{"compound": "LaZn3Ga2", "space_group": "C2/m, no. 12", "method": "r²SCAN", "imaginary dielectric function ε2 (interband only) at 3 eV": 19, "imaginary dielectric function ε2 (interband only) at 5 eV": 7.4}
{"compound": "pyrite CoS2", "method": "r²SCAN", "imaginary dielectric function ε2 (interband only) at 0.5 eV": 48, "imaginary dielectric function ε2 (interband only) at 0.75 eV": 18, "imaginary dielectric function ε2 (interband only) at 1 eV": 8.5, "imaginary dielectric function ε2 (interband only) at 1.25 eV": 3.4, "imaginary dielectric function ε2 (interband only) at 1.5 eV": 1.6, "imaginary dielectric function ε2 (interband only) at 2 eV": 7.2}
{"compound": "Mo2Ru5GaB2", "space_group": "P4/mbm, no. 127", "method": "r²SCAN", "imaginary dielectric function ε2 (interband only) at 3 eV": 25, "imaginary dielectric function ε2 (interband only) at 5 eV": 12}
{"compound": "CoPd3Al6", "space_group": "P3m1, no. 156", "method": "r²SCAN", "imaginary dielectric function ε2 (interband only) at 0.5 eV": 33, "imaginary dielectric function ε2 (interband only) at 0.75 eV": 25, "imaginary dielectric function ε2 (interband only) at 1 eV": 16, "imaginary dielectric function ε2 (interband only) at 1.25 eV": 15, "imaginary dielectric function ε2 (interband only) at 1.5 eV": 14, "imaginary dielectric function ε2 (interband only) at 2 eV": 13}
{"compound": "Ni12Sn3Bi", "space_group": "P4/mmm, no. 123", "method": "r²SCAN", "imaginary dielectric function ε2 (interband only) at 0.5 eV": 30, "imaginary dielectric function ε2 (interband only) at 0.75 eV": 63, "imaginary dielectric function ε2 (interband only) at 1 eV": 84, "imaginary dielectric function ε2 (interband only) at 1.25 eV": 61, "imaginary dielectric function ε2 (interband only) at 1.5 eV": 46, "imaginary dielectric function ε2 (interband only) at 2 eV": 18}
{"compound": "BaMg6Sn4", "space_group": "P-6m2, no. 187", "method": "r²SCAN", "imaginary dielectric function ε2 (interband only) at 3 eV": 22, "imaginary dielectric function ε2 (interband only) at 5 eV": 3.6}
{"compound": "Cu2MgTe3", "space_group": "P21/m, no. 11", "method": "r2SCAN+rVV10", "imaginary dielectric function ε2 (interband only) at 0.5 eV": 12, "imaginary dielectric function ε2 (interband only) at 0.75 eV": 6.9, "imaginary dielectric function ε2 (interband only) at 1 eV": 3.7, "imaginary dielectric function ε2 (interband only) at 1.25 eV": 2.1, "imaginary dielectric function ε2 (interband only) at 1.5 eV": 1.3, "imaginary dielectric function ε2 (interband only) at 2 eV": 0.89}
{"compound": "Mg6GaBi", "space_group": "Amm2, no. 38", "method": "r²SCAN", "imaginary dielectric function ε2 (interband only) at 3 eV": 7.4, "imaginary dielectric function ε2 (interband only) at 5 eV": 1.6}
{"compound": "Sb", "space_group": "I41/amd, no. 141", "method": "r2SCAN+rVV10", "imaginary dielectric function ε2 (interband only) at 3 eV": 5.6, "imaginary dielectric function ε2 (interband only) at 5 eV": 4.0}
{"compound": "La2Ni4Sb3P", "space_group": "P-4m2, no. 115", "method": "r²SCAN", "imaginary dielectric function ε2 (interband only) at 3 eV": 10, "imaginary dielectric function ε2 (interband only) at 5 eV": 8.0}
{"compound": "Pd3Au2Ga", "space_group": "Cmmm, no. 65", "method": "r²SCAN", "imaginary dielectric function ε2 (interband only) at 3 eV": 9.1, "imaginary dielectric function ε2 (interband only) at 5 eV": 5.8}
{"compound": "La5Sn2N2", "space_group": "P4/mmm", "method": "r2SCAN+rVV10", "imaginary dielectric function ε2 (interband only) at 0.5 eV": 14, "imaginary dielectric function ε2 (interband only) at 0.75 eV": 11, "imaginary dielectric function ε2 (interband only) at 1 eV": 9.3, "imaginary dielectric function ε2 (interband only) at 1.25 eV": 8.0, "imaginary dielectric function ε2 (interband only) at 1.5 eV": 11, "imaginary dielectric function ε2 (interband only) at 2 eV": 14}
{"compound": "BaSn5", "space_group": "Immm, no. 71", "method": "r²SCAN", "imaginary dielectric function ε2 (interband only) at 0.5 eV": 102, "imaginary dielectric function ε2 (interband only) at 0.75 eV": 55, "imaginary dielectric function ε2 (interband only) at 1 eV": 41, "imaginary dielectric function ε2 (interband only) at 1.25 eV": 36, "imaginary dielectric function ε2 (interband only) at 1.5 eV": 30, "imaginary dielectric function ε2 (interband only) at 2 eV": 20}
{"compound": "LaMg5Ir2", "space_group": "Immm, no. 71", "method": "r²SCAN", "imaginary dielectric function ε2 (interband only) at 3 eV": 11, "imaginary dielectric function ε2 (interband only) at 5 eV": 4.1}
{"compound": "CuAgZn4", "space_group": "P4/mmm", "method": "r²SCAN", "imaginary dielectric function ε2 (interband only) at 0.5 eV": 37, "imaginary dielectric function ε2 (interband only) at 0.75 eV": 23, "imaginary dielectric function ε2 (interband only) at 1 eV": 11, "imaginary dielectric function ε2 (interband only) at 1.25 eV": 5.6, "imaginary dielectric function ε2 (interband only) at 1.5 eV": 13, "imaginary dielectric function ε2 (interband only) at 2 eV": 20}
{"compound": "Ti2CuGa2", "space_group": "P4/mbm, no. 127", "method": "r²SCAN", "imaginary dielectric function ε2 (interband only) at 3 eV": 12, "imaginary dielectric function ε2 (interband only) at 5 eV": 10}